Computed values

Compound; Symmetry; Functional; Remark; Result
yttrium copper sulfide (Y₅CuS₄); #12; Boltzmann equation in the hybrid HSE06; "without scattering by electrons; metallic, and in good metals electrons carry most of the heat; the lattice part leaves out scattering by electrons, so may be too high"; "κ_L,max/κ_L,min at room temperature (HSE06, BTE) 1.23; lowest directional lattice thermal conductivity at room temperature from the Boltzmann transport equation with HSE06 10.46 W/m-K; average lattice thermal conductivity at room temperature (HSE06) 11.75 W/m-K"
KHSi2O5; Pnma; r2SCAN; -; "hole effective mass along the a axis 11 mₑ; m_h* along b 19 mₑ; m_h* along c 27 mₑ"